Simulation summary

formula, symmetry, method, refractive index n (λ → ∞), ion-clamped dielectric constant, n(589 nm), long-wavelength Δn, double refraction for 589 nm light, Abbe number Vd
Li2CoCl4, P2/m, r²SCAN+U shifted to the HSE06 gap, 1.76, 3.09, 1.78, 0.025, 0.027, 43